First-principles data

Compound	Symmetry	Case	Theory	Remark	Result
MgMn2O4	Cc	-	r2SCAN+U	-	ΔHf -2.3 eV atom⁻¹
Cu2Li2Se4Zr	C2/m	-	r2SCAN + spin-orbit coupling	-	spin-orbit-induced spin splitting in the valence band 0.00 meV; valence-band spin-splitting coefficient α 0.00 eV Å; spin-orbit-induced spin splitting in the conduction band 0.00 meV; spin-splitting parameter α of the conduction band 0.00 eV Å
NNbO2Sr	Ima2	electron carriers	r2SCAN + spin-orbit coupling	The undoped crystal's own electrons and holes change the coefficient by 10 μV/K or more up to 10¹⁸ per cm³ at 900 K, and the second set's often at heavier doping and lower temperature too. Those values hang on the gap, and on giving electrons and holes the same relaxation time. r2SCAN usually makes a gap too narrow. HSE06 gives these bands a gap of 1.37 eV	thermoelectric power at 300 K and a carrier density of 1e+18 cm⁻³ -470 μV/K; thermoelectric power at 300 K and a carrier density of 1e+19 cm⁻³ -276 μV/K; thermoelectric power at 300 K and a carrier density of 1e+20 cm⁻³ -112 μV/K; thermoelectric power at 300 K and a carrier density of 1e+21 cm⁻³ -29 μV/K
a-Zr0.56Nb0.26Hf0.18O2.13	-	-	r2SCAN meta-GGA	a learned potential made the glass	dielectric constant κ (static) 22.935
CoIn2Mg2	P4/mmm	-	PET-OMat-S (machine-learned potential)	-	volume per atom 24 A^3/atom
NaAlUO5	C2/c	-	r2SCAN meta-GGA	-	band gap Eg neglecting spin-orbit coupling (r2SCAN) 2.29 eV
BaZnSnS4	Fdd2	F on S's site, site 16b at 0.13 0.46 0.88	r2SCAN+rVV10 with HSE06 band edges	-	trap level Et − Ev (1+/1-) 2.00 eV; trap depth Ec − Et (1+/1-) 1.41 eV
Au2F6Pd	P-1	-	HSE06 hybrid DFT	-	calculated Eg 1.9 eV
BrCl2Na3	P-3m1	-	HSE06 hybrid DFT	-	calculated Eg 5.5 eV
Fe4Se5	P4/n	-	r2SCAN+rVV10	-	maximum atomic magnetic moment μ_max 3.17 μB; saturation magnetic polarisation Js 0.00 T
AlC2Ti	P4/mmm	-	HSE06 hybrid DFT	-	elastic Debye temperature θD 821.1 K
germanium selenide (001) covered by cubic zinc sulfide (110)	-	-	r2SCAN+rVV10	-	work of separation 0.387 J m-2; shortest distance across the interface 2.67 Å; interfacial dipole shift 0.704 eV